DFT results

- interstitial chlorine segregated at the MoSi2(001)/Si(110) interface, 0.8×10¹⁴ per cm²: r2SCAN (remark: another sort of site lies lower; an idealized interface; this method failed its lab check) n-SBH shift relative to the undoped interface -0.10 eV
- Pt(110)/β-Ga2O3(100) interface with Mg on the Ga site, 1.89×10¹⁴ per cm²: r2SCAN (remark: a lone dopant may differ; an idealized interface; this method failed its lab check on Si and Ge) n-SBH shift relative to the undoped interface 0.58 eV
- Be_Ga at the Pt(001)/GaAs(001) interface, 0.78×10¹⁴ per cm²: r2SCAN (remark: a nearly equal site gives another shift; an idealized interface; this method failed its lab check on Si and Ge) n-SBH shift relative to the undoped interface 0.01 eV